* (100)-oriented NaFe$_4$In$_2$SbO$_{12}$ surface in Pmna, #53: r2SCAN+U surface energy 1.41 J/m^2
* Ti-Sn compound Ti$_4$Sn in Imma, #74, (105) surface plane: r2SCAN surface energy 1.72 J/m^2
* Ni-Bi compound NiBi in Cmcm, #63, (100) surface plane, 5.5 Å film: PET-OMat-S (machine-learned potential) surface energy 0.73 J/m^2
* TaVC (tantalum vanadium carbide) in P3m1, #156, (01$\bar{1}$3) surface plane: r2SCAN surface energy 3.03 J/m^2
* (01$\bar{1}$2)-oriented Sr$_2$AgHgSnSb surface in P3m1, #156: r2SCAN+rVV10 surface energy 0.77 J/m^2
* Gd$_2$CuO$_4$ (gadolinium copper oxide) in I4/mmm, #139, (001) surface plane: r2SCAN surface energy 1.34 J/m^2
* Sr2SiO4 in Fddd, (001) surface, 16.1 Å film: rigid-ion Morse (force field) surface energy 0.82 J/m^2
* GdAlF6 in Fm-3m, (100) surface: r2SCAN surface energy 0.74 J/m^2
* CaLu2O4 in P4122, (001) surface: r2SCAN (remark: may be polar) surface energy 1.83 J/m^2
* Mn-Cu compound MnCu$_3$ in Pm$\bar{3}$m, #221, (111) surface plane: r2SCAN surface energy 1.45 J/m^2
* Fe-Co-Rh compound Fe$_2$CoRh in P4/mmm, #123, (103) surface plane: r2SCAN surface energy 2.47 J/m^2
* (100)-oriented ordered Cd$_{0.5}$Zn$_{0.5}$I$_2$ surface in I4$_1$cd, #110: r2SCAN surface energy 0.11 J/m^2
* (11$\bar{2}$0)-oriented LuTeH surface in P$\bar{6}$m2, #187, 5.8 Å film: HSE06 surface energy 0.85 J/m^2
* (110)-oriented TaSi$_{15}$B$_8$P$_8$ surface in C2, #5: r2SCAN surface energy 1.61 J/m^2
* geikielite (MgTiO$_3$), (10$\bar{1}$1) surface plane, 12.5 Å film: HISS (remark: doubtful: it includes the strain energy of another functional's geometry) surface energy 1.51 J/m^2
* (21$\bar{3}$1)-oriented Li$_2$Ca$_6$NiCu$_3$As$_6$ surface in P$\bar{6}$2m, #189, no spin: r2SCAN+rVV10 (remark: perhaps lowered by a distortion) surface energy 1.08 J/m^2
* Y$_4$Al$_4$O$_{11}$ (yttrium aluminum oxide) in P1, #1, (010) surface plane: r2SCAN surface energy 1.59 J/m^2
* Be$_5$B$_{12}$ (beryllium boride) in R3m, #160, (10$\bar{1}$1) surface plane: r2SCAN (remark: perhaps lowered by a distortion) surface energy 1.72 J/m^2
* Fe$_3$CrO$_8$ (iron chromium oxide) in Cmmm, #65, (130) surface plane: r2SCAN surface energy 0.73 J/m^2
* Ra$_2$InPaO$_6$ (radium indium protactinium oxide) in Fm$\bar{3}$m, #225, (210) surface plane: r2SCAN surface energy 1.11 J/m^2
* Mn$_2$GaB$_2$ (manganese gallium boride) in Cmmm, #65, (010) surface plane: r2SCAN surface energy 1.47 J/m^2
* (01$\bar{1}$2)-oriented Nb$_3$TeI$_6$Br surface in P3m1, #156: r2SCAN+rVV10 surface energy 0.27 J/m^2
* HfTi$_2$N$_2$ (hafnium titanium nitride) in Immm, #71, (103) surface plane, Ti-terminated, with HfN$_2$ beneath: r2SCAN surface energy 1.82 J/m^2
* SrCoRuO6 in P312, (11-20) surface, ending in 2 O over O: r2SCAN+U surface energy 0.70 J/m^2